Simulation summary

Formula	Space group	System	Theory	Remark	Highest-frequency Γ mode without LO–TO splitting [cm^-1]
tetragonal Al₂TeSe₄	I4/m, no. 87	at 1 GPa	DFT (PBEsol)	without LO-TO splitting	406
CS14	R-3m	at 1.5 GPa	DFT (LDA)	without LO-TO splitting	1530